DFT results

When gadolinium-155 Mössbauer spectra of hexagonal Gd$_{3}$Co$_{11}$B$_{4}$ (No. 191) is calculated with r²SCAN, the average isomer shift relative to the SmPd$_{3}$ source is 0.21 mm/s.